DFT results

compound, space group, method, result
Mn₄P₆N₁₂S, #217, r²SCAN, V_zz(N) 5.40 ×10²¹ V/m²; asymmetry parameter η of the N EFG tensor 0.80; magnitude of the N quadrupole coupling constant 2.67 MHz; highest N NQR frequency 2.54 MHz; V_zz(S) 0.157 ×10²¹ V/m²; asymmetry parameter η of the S EFG tensor 0.00
TiCu₆Zn₆, #71, r²SCAN, V_zz(Ti) 1.37 ×10²¹ V/m²; asymmetry parameter η of the Ti EFG tensor 0.92; magnitude of the Ti quadrupole coupling constant 8.16 MHz; highest Ti NQR frequency 1.59 MHz
Cr₂Cu₂As₃O, #129, r2SCAN+rVV10, V_zz(Cu) 1.14 ×10²¹ V/m²; asymmetry parameter η of the Cu EFG tensor 0.17; magnitude of the Cu quadrupole coupling constant 6.08 MHz; highest Cu NQR frequency 3.06 MHz; V_zz(O) -1.98 ×10²¹ V/m²; asymmetry parameter η of the O EFG tensor 0.00
Rb₂LiRhF₆, #166, r²SCAN, V_zz(Li) 0.057 ×10²¹ V/m²; asymmetry parameter η of the Li EFG tensor 0.00; magnitude of the Li quadrupole coupling constant 0.055 MHz; highest Li NQR frequency 0.027 MHz
Ba₂EuCmO₆, #225, r²SCAN, V_zz(Ba) -0.94 ×10²¹ V/m²; asymmetry parameter η of the Ba EFG tensor 0.00; magnitude of the Ba quadrupole coupling constant 5.38 MHz; highest Ba NQR frequency 2.69 MHz; V_zz(O) 4.18 ×10²¹ V/m²; asymmetry parameter η of the O EFG tensor 0.00
SrPtGe₂, #166, r²SCAN, V_zz(Sr) 1.89 ×10²¹ V/m²; asymmetry parameter η of the Sr EFG tensor 0.00; magnitude of the Sr quadrupole coupling constant 14.0 MHz; highest Sr NQR frequency 2.33 MHz; asymmetry parameter η of the Ge EFG tensor 0.00
La₃Mg₂Au₃Sn, #38, r²SCAN, V_zz(Mg) -0.41 ×10²¹ V/m²; asymmetry parameter η of the Mg EFG tensor 0.58; magnitude of the Mg quadrupole coupling constant 1.98 MHz; highest Mg NQR frequency 0.563 MHz; V_zz(Sn) 12.7 ×10²¹ V/m²; asymmetry parameter η of the Sn EFG tensor 0.21
double perovskite Cs₂AgScBr₆, -, r2SCAN+rVV10, V_zz(Cs) 0.00 ×10²¹ V/m²; V_zz(Ag) 0.00 ×10²¹ V/m²; V_zz(Sc) 0.00 ×10²¹ V/m²; V_zz(Br) 17.8 ×10²¹ V/m²; asymmetry parameter η of the Br EFG tensor 0.00; magnitude of the Br quadrupole coupling constant 133 MHz
GeAs₃, #166, r2SCAN+rVV10, V_zz(Ge) 1.64 ×10²¹ V/m²; asymmetry parameter η of the Ge EFG tensor 0.00; magnitude of the Ge quadrupole coupling constant 7.78 MHz; highest Ge NQR frequency 1.30 MHz; V_zz(As) -6.65 ×10²¹ V/m²; asymmetry parameter η of the As EFG tensor 0.86
BaRh2Cu, R-3m, r²SCAN, V_zz(Ba) -13.2 ×10²¹ V/m²; asymmetry parameter η of the Ba EFG tensor 0.00; magnitude of the Ba quadrupole coupling constant 75.3 MHz; highest Ba NQR frequency 37.7 MHz; V_zz(Rh) -2.49 ×10²¹ V/m²; asymmetry parameter η of the Rh EFG tensor 0.00
Cd2Re2O7, Fd-3m, r²SCAN, V_zz(Cd) -18.6 ×10²¹ V/m²; asymmetry parameter η of the Cd EFG tensor 0.16; V_zz(Re) -10.1 ×10²¹ V/m²; asymmetry parameter η of the Re EFG tensor 0.04; magnitude of the Re quadrupole coupling constant 472 MHz; highest Re NQR frequency 142 MHz
C6H10F6N2Si, P2/c, r2SCAN+rVV10, V_zz(N) 3.05 ×10²¹ V/m²; asymmetry parameter η of the N EFG tensor 0.04; magnitude of the N quadrupole coupling constant 1.51 MHz; highest N NQR frequency 1.15 MHz; V_zz(Si) 0.126 ×10²¹ V/m²; asymmetry parameter η of the Si EFG tensor 0.17
ScAu₄Si₂, #65, r²SCAN, V_zz(Sc) -0.95 ×10²¹ V/m²; asymmetry parameter η of the Sc EFG tensor 0.14; magnitude of the Sc quadrupole coupling constant 5.03 MHz; highest Sc NQR frequency 1.08 MHz; V_zz(Si) -1.06 ×10²¹ V/m²
Ca₃Rh₄P₄, #217, r²SCAN, V_zz(Ca) -6.23 ×10²¹ V/m²; asymmetry parameter η of the Ca EFG tensor 0.00; magnitude of the Ca quadrupole coupling constant 6.14 MHz; highest Ca NQR frequency 1.32 MHz; V_zz(Rh) 1.03 ×10²¹ V/m²; asymmetry parameter η of the Rh EFG tensor 0.00
ordered Hf₀.₅Ti₀.₅B₂, #71, r²SCAN, V_zz(Hf) 8.64 ×10²¹ V/m²; asymmetry parameter η of the Hf EFG tensor 0.14; magnitude of the Hf quadrupole coupling constant 704 MHz; highest Hf NQR frequency 151 MHz; V_zz(Ti) 2.50 ×10²¹ V/m²; asymmetry parameter η of the Ti EFG tensor 0.07
K3Np2VSe6, C2/m, r2SCAN+rVV10, V_zz(V) -1.14 ×10²¹ V/m²; asymmetry parameter η of the V EFG tensor 0.10; magnitude of the V quadrupole coupling constant 1.44 MHz; highest V NQR frequency 0.307 MHz
Cs₂LiTiSb₂, #72, r2SCAN+rVV10, V_zz(Sb) 9.77 ×10²¹ V/m²; asymmetry parameter η of the Sb EFG tensor 0.52; magnitude of the Sb quadrupole coupling constant 128 MHz; highest Sb NQR frequency 36.8 MHz
D023 MnPd3, I4/mmm, r²SCAN, V_zz(Mn) -0.03 ×10²¹ V/m²
Ca3Ni6Zn2, Im-3m, r²SCAN, V_zz(Ca) 2.22 ×10²¹ V/m²; asymmetry parameter η of the Ca EFG tensor 0.00; magnitude of the Ca quadrupole coupling constant 2.19 MHz; highest Ca NQR frequency 0.468 MHz; V_zz(Ni) 2.19 ×10²¹ V/m²; asymmetry parameter η of the Ni EFG tensor 0.46
FrLiPbS₂, #12, r2SCAN+rVV10, V_zz(Pb) -31.4 ×10²¹ V/m²; asymmetry parameter η of the Pb EFG tensor 0.25
KAcSnSe₃, #11, r2SCAN+rVV10, V_zz(Sn) -11.4 ×10²¹ V/m²; asymmetry parameter η of the Sn EFG tensor 0.06
VFe₂Pd₈, #12, r²SCAN, V_zz(V) 1.65 ×10²¹ V/m²; asymmetry parameter η of the V EFG tensor 0.46; magnitude of the V quadrupole coupling constant 2.08 MHz; highest V NQR frequency 0.436 MHz; V_zz(Fe) -1.35 ×10²¹ V/m²; asymmetry parameter η of the Fe EFG tensor 0.29
Y₂ScPt₂In₃, #38, r²SCAN, V_zz(Y) 6.88 ×10²¹ V/m²; asymmetry parameter η of the Y EFG tensor 0.45; V_zz(Sc) 3.68 ×10²¹ V/m²; asymmetry parameter η of the Sc EFG tensor 0.27; magnitude of the Sc quadrupole coupling constant 19.6 MHz; highest Sc NQR frequency 4.16 MHz
Na2ScCl5, Cmcm, r2SCAN+rVV10, V_zz(Na) -0.51 ×10²¹ V/m²; asymmetry parameter η of the Na EFG tensor 0.80; magnitude of the Na quadrupole coupling constant 1.28 MHz; highest Na NQR frequency 0.706 MHz; V_zz(Sc) 4.57 ×10²¹ V/m²; asymmetry parameter η of the Sc EFG tensor 0.09